First-principles data

Within r2SCAN+rVV10 shifted to the HSE06 gap, Rb₂TeI₄ in I4/mmm, no. 139 is found to have a refractive index in the long-wavelength limit of 2.17, an ε_∞ of 4.69, a real part of the complex refractive index at 589 nm of 2.38, a static electronic birefringence of 0.601, a birefringence at 589 nm of 0.828 and a direct optical absorption onset E_onset at 1 μm⁻¹ of 2.94 eV.